GaN, S_{N}–Va_{Ga} complex; hybrid DFT (HSE06) (remark: S_N–v_Ga can rearrange into a lower defect); transition level above valence band (+1/0): 1.12 eV; transition level below conduction band (+1/0): 2.07 eV; transition level above valence band (0/-1): 1.51 eV; transition level below conduction band (0/-1): 1.69 eV; transition level above valence band (-1/-2): 1.89 eV; transition level below conduction band (-1/-2): 1.31 eV
AlZr8 [I4/mmm]; DFT (r2SCAN); volume: 22.4 Å³/atom
Ag5Cu2 [C2/m]; DFT (r2SCAN); electrons per atom (filled shells, Cu 3d): 9.8; band centre from the Fermi level (filled shells, Cu 3d): -2.60 eV; electrons per atom (filled shells, Ag 4d): 9.9; band centre from the Fermi level (filled shells, Ag 4d): -4.89 eV
rhombohedral MoB2(01-12)/cubic HfO2(111) stack; r²SCAN+rVV10; shortest distance across: 1.48 Å; interface dipole: -0.15 eV
orthorhombic MgB4(100)/rhombohedral Bi2Te3(0001) stack; r²SCAN+rVV10; work of separation: 0.403 J/m²; shortest distance across: 2.74 Å
FePt9Al2 [P4/mmm]; DFT (r2SCAN); states at Fermi level with spin-orbit coupling: 0.66 per eV per atom; cohesive energy with spin-orbit coupling: 5.40 eV/atom
a-Si0.74Ti0.15B0.11O1.945; DFT (r2SCAN) (remark: a learned potential made the glass); static dielectric constant: 4.736
SrPdZnGa [R3m]; DFT (r2SCAN); plasma frequency: 4.72 eV; rms Fermi velocity: 6.26 ×10⁵ m/s; resistivity times mean free path: 17.9 ×10⁻¹⁶ Ω m²; lowest plasma frequency: 1.93 eV; highest plasma frequency: 5.61 eV; resistivity times mean free path along best axis: 13.6 ×10⁻¹⁶ Ω m²